DFT results

interface between largely disordered Al3Zr and a-HfO2, interfacial oxygen 7 nm⁻²
functional: r2SCAN
remark: a learned potential made the glass
work function of the parted electrode: 3.972 eV

interface between crystalline Mo3TaC4 and a-HfO2, interfacial oxygen 4.5 nm⁻²
functional: r2SCAN
remark: a learned potential made the glass
work function of the parted electrode: 5.529 eV

interface between MoRu and a-HfSiO4
functional: r2SCAN
remark: a learned potential made the glass
work function of the parted electrode: 4.106 eV
unrelaxed work of separation: 1.464 J/m²

interface between crystalline Ti3HfN4 and a-ZrO2
functional: r2SCAN
remark: a learned potential made the glass
work function of the parted electrode: 2.525 eV
unrelaxed work of separation: 2.228 J/m²

interface between largely disordered BeW and a-Al2O3, interfacial oxygen 7 nm⁻²
functional: r2SCAN
remark: a learned potential made the glass
work function of the parted electrode: 4.705 eV

interface between largely disordered BePb and a-HfSiO4, interfacial oxygen 7 nm⁻²
functional: r2SCAN
remark: a learned potential made the glass
work function of the parted electrode: 4.437 eV

interface between crystalline TaWN2 and a-ZrO2
functional: r2SCAN
remark: a learned potential made the glass
work function of the parted electrode: 4.830 eV
unrelaxed work of separation: 1.687 J/m²

interface between crystalline MoAlN2 and a-HfSiO4, interfacial oxygen 2 nm⁻²
functional: r2SCAN
remark: a learned potential made the glass
work function of the parted electrode: 4.475 eV
unrelaxed work of separation: 2.441 J/m²

interface between crystalline Ta and a-HfO2, interfacial oxygen 2 nm⁻²
functional: r2SCAN
remark: a learned potential made the glass
work function of the parted electrode: 4.749 eV
unrelaxed work of separation: 2.916 J/m²

interface between crystalline W3HfC4 and a-HfO2, interfacial oxygen 7 nm⁻²
functional: r2SCAN
remark: a learned potential made the glass
work function of the parted electrode: 5.212 eV

interface between AgAu and a-Al2O3
functional: r2SCAN
remark: a learned potential made the glass
work function of the parted electrode: 4.26 eV
unrelaxed work of separation: 0.549 J/m²

Pb3Tc on amorphous Al2O3
functional: r2SCAN
remark: a learned potential made the glass
work function of the parted electrode: 3.89 eV
unrelaxed work of separation: 0.260 J/m²